Simulation summary

Task: estimate the r2SCAN shifted to the HSE06 gap result for OsRuTiGe (No. 216).
Answer: direct contribution to the absorption coefficient at 589 nm 11 per μm and limiting efficiency of a 0.5-micrometre-thick solar cell based on the direct absorption spectrum 13.2 %

Q: What does r2SCAN shifted to the HSE06 gap give for OsRbO₃ (No. 194)?
A: The direct contribution to the absorption coefficient at 589 nm is 0.00 per μm and the limiting efficiency of a 0.5-micrometre-thick solar cell based on the direct absorption spectrum is 17.9 %.

Task: estimate the r2SCAN shifted to the HSE06 gap+SOC result for rock-salt CaTe.
Answer: direct contribution to the absorption coefficient at 589 nm 0.00 per μm and limiting efficiency of a 0.5-micrometre-thick solar cell based on the direct absorption spectrum 1.3 %